tungsten sulfoselenide (WSeS) [P3̄m1], (0001) face, terminated by Se over W, from the bulk band edges
functional: r2SCAN+rVV10
surface EA: 3.71 eV

Mg2SbN [P2/m]
functional: r2SCAN
calculated band gap: 0.00 eV

YWN₂ [Pnma], (001) face, 5.2 Å thick
functional: r2SCAN
surface formation energy: 2.62 J m-2

ordered Sn₀.₇₅Ge₀.₂₅Te [R3m]
functional: r2SCAN+rVV10
hydrostatic bulk modulus: 36.1 GPa

Ba₅(O₂)(PO₄)₃ [P6₃/m]
functional: r2SCAN
me*: 39.00 m₀

SnHgSe2 [R3m], sheet, 1 layer
functional: HSE06+D3(BJ)
calculated Eg^dir: 0.886 eV

tavorite lithium iron fluorosulphate [P1̄]
functional: r2SCAN+U
maximum spin moment within an atomic sphere: 3.46 μ_B

PdPtCu₂ [R3m]
functional: r2SCAN
L*: 83
a* value: 1
CIELAB yellow-blue coordinate b*: 3
CIE 1976 a,b chroma: 3

MgAu₄In [Cmmm]
functional: r2SCAN
formation enthalpy: -0.33 eV per atom

Y₃Cu₄Ge₄ [Immm], magnesium dissolved at low concentration
functional: r2SCAN
remark: it replaces Cu
enthalpy of solution at saturation: 0.29 eV
solute relaxation volume: 8.5 Å³ per solute atom

Fr₂NaCaF₆ [Fm3̄m]
functional: r2SCAN
formation enthalpy: -2.97 eV per atom

CoNi₁₄Al [Amm2]
functional: r2SCAN
magnetization: 0.73 T
spin polarization at EF: -67 %

Li2InGaS4 [I-4]
functional: HLE17
me*: 0.59 m₀

TiPt₂Se₃S₃ [R3̄], (2,2) superlattice
functional: HSE06+D3
volume: 20.9 Å³ per atom

TiRhPdIn [I4̄m2]
functional: r2SCAN
intraband plasma frequency: 1.66 eV
vF,rms: 2.72 ×10⁵ m/s
ρ0λ product: 53.0 ×10⁻¹⁶ Ω m²
min. plasma freq.: 1.43 eV
highest plasma frequency ωp in any direction: 2.03 eV
figure of merit ρλ along the optimal transport axis: 36.7 ×10⁻¹⁶ Ω m²

monoclinic zirconium oxide, defect pair of an O vacancy defect and Ca on the Zr site (Vac_O–Ca_Zr)
functional: HSE06
remark: shallow levels aren't counted
lowest stable q: -2 e

CI3F3Si [C2/m], at 4.5 GPa
functional: r2SCAN+D3(BJ)+SOC
calculated band gap: 2.67 eV

Ge₂SiO₆ [C2/c], F on the O site (F_O), 8f site, fractional coordinates 0.1, 0.17, 0.16
functional: r2SCAN with HSE06 band edges
ZPL for capture of a valence-band hole (initial charge state 0): 3.60 eV
structural relaxation energy after a defect of charge 0 captures a hole: 2.08 eV
mean phonon energy ħω for hole capture at q = 0: 45 meV
classical hole capture barrier (q = 0): 0.28 eV
photoluminescence peak energy for radiative recombination of a valence-band hole with the defect in charge state 0: 1.52 eV
emission FWHM at 300 K for hole capture in charge state 0: 0.86 eV

CsCo2S2 [I4/mmm]
functional: r2SCAN
slope of ln(magnetic moment) vs. ln(volume): -0.03
hydrostatic bulk modulus: 48.8 GPa

Pd2CuGe [Pmmn], on the lattice of Pd2CuSn
functional: LDA
DOS within ~0.4 eV of EF: 0.488 states/eV per atom

Na₄LiReO₆ [C2/m]
functional: r2SCAN with spin–orbit coupling
spin-splitting energy ΔE (VB): 0.00 meV
spin-splitting coefficient αVB: 0.00 eV Å
conduction-band spin splitting: 0.00 meV
linear spin-splitting coefficient of the conduction band: 0.00 eV Å

Sc₂Hf₃Al [Cmmm]
functional: r2SCAN
ε2 at 3 eV excluding the intraband (Drude) term: 13
ε2 at 5 eV excluding the intraband (Drude) term: 6.5

PtFe₄Ni₃ [C2], uniaxial strain ε = +1.5% along [100]
functional: HSE06
net magnetic moment μ: 1.87 μB per atom

thorium sesquiselenide (Th₂Se₃) [Pnma]
functional: r2SCAN
bulk modulus B: 80 GPa